1. Rb$_{2}$Cu$_{9}$S$_{6}$ (No. 25): r2SCAN meta-GGA E$_{f}$ -0.49 eV/atom
2. Ba8LaCo (P-3m1): r2SCAN meta-GGA E$_{f}$ 0.02 eV/atom
3. Ti$_{2}$ZrC$_{3}$ (No. 139): r2SCAN meta-GGA (remark: doubtful: it includes the strain energy of another functional's geometry) E$_{f}$ -0.96 eV/atom
4. ZrV$_{2}$H$_{4}$ (No. 88): DFT (PBE) E$_{f}$ -0.34 eV/atom